tetragonal SrCu2O2 (100) with a trigonal TiTe2 (0001) overlayer | r2SCAN+rVV10 with HSE06 band edges (remark: this method failed a lab check: a barrier's change between two metals on one substrate) | n-SBH: 2.18 eV | p-SBH: 0.916 eV
Pm-3m YbHg(110) on Pnnm RuSb2(110) | r2SCAN+rVV10 with HSE06 band edges (remark: this method failed a lab check: a barrier's change between two metals on one substrate) | n-SBH: -0.0488 eV | p-SBH: 0.570 eV
Sn (100)/rhombohedral trifluoride-type AlF3 (01−12) interface | r2SCAN+rVV10 with HSE06 band edges | n-SBH: 1.41 eV
Sb(0001) on LaAlO3(10−14) (rhombohedral perovskite structure) | r2SCAN+rVV10 with HSE06 band edges | n-SBH: 2.00 eV
R-3m Pt3Te4(0001) on R-3 CaPdF6(01-12) | r2SCAN+rVV10 with HSE06 band edges (remark: this method failed a lab check: a barrier's change between two metals on one substrate) | n-SBH: 0.667 eV | p-SBH: 3.77 eV
trirutile MgTa2O6 (101) with a hexagonal Hf (10-10) overlayer | r2SCAN+rVV10 with HSE06 band edges (remark: this method failed a lab check: a barrier's change between two metals on one substrate) | n-SBH: 0.412 eV | p-SBH: 4.03 eV
interface between a-Ta0.6Al0.4O1.8N0.2 and 4H-SiC | r2SCAN with hybrid band edges (remark: a learned potential made the glass; this method failed a lab check: barrier for electrons) | ΔEc (barrier for electrons): 0.389 eV
hexagonal GaN (0001)B with a hexagonal Co (0001) overlayer, lattice match 2 | r2SCAN+rVV10 with HSE06 band edges (remark: this method failed a lab check: a barrier's change between two metals on one substrate) | n-SBH: 0.916 eV | p-SBH: 2.28 eV
interface between a-Al2Hf2O7 and Si | r2SCAN with hybrid band edges (remark: a learned potential made the glass; this method failed its lab check) | ΔEc (barrier for electrons): 1.531 eV
Au (111)/paratellurite-type TeO2 (100) interface | r2SCAN+rVV10 with HSE06 band edges | n-SBH: 2.42 eV
film of Ta2B on SiGe (110) | r2SCAN with HSE06 band edges (remark: this method failed its lab check) | n-SBH: 0.58 eV | p-SBH: 0.45 eV
ErS on 4H-SiC(0001) | r2SCAN with HSE06 band edges (remark: this method failed its lab check; 4f levels left out) | n-SBH: 1.46 eV | p-SBH: 1.68 eV
film of RhGa on diamond (111) | r2SCAN with HSE06 band edges (remark: this method failed its lab check) | n-SBH: 4.06 eV | p-SBH: 1.24 eV
film of Pt3Te4 on 6H-SiC (0001) | r2SCAN with HSE06 band edges (remark: this method failed its lab check) | n-SBH: 0.79 eV | p-SBH: 2.12 eV
film of Sc3In on GaN (000-1) | r2SCAN with HSE06 band edges (remark: this method failed its lab check) | n-SBH: 1.83 eV | p-SBH: 1.32 eV
interface between a-Lu0.7Al0.3O1.5 and GaN | r2SCAN with hybrid band edges (remark: a learned potential made the glass; this method failed a lab check: barrier for electrons) | ΔEc (barrier for electrons): 1.783 eV